DFT results

With r2SCAN+U, we obtain for CoNb2O21P6 (P21/c, #14) a net magnetic moment of 3.0 μB/formula unit.